compound & space group & theory & reflectance at 450 nm [%] & reflectance at 550 nm [%] & reflectance at 633 nm [%] & reflectance at 650 nm [%] \\
\hline
SrPdPtAl5 & Imm2 & r²SCAN & 55 & 51 & 55 & 56 \\
VMoCoPt & Pmmm & r²SCAN & 63 & 62 & 62 & 63 \\
ScGa & Cmcm & r²SCAN & 41 & 47 & 51 & 51 \\
Y3RuPt2 & Cmmm & r²SCAN & 42 & 51 & 56 & 58 \\